With LDA, we obtain for Ga₂Mn₂Y (space group No. 139) (remark: not the ground state) a magnetic moment of 3.85 μB per formula unit. Calculations on CoRh (space group No. 166) with vdW-DF-C09 (remark: another spin order may be lower) yield a magnetic moment of 2.16 μB per formula unit.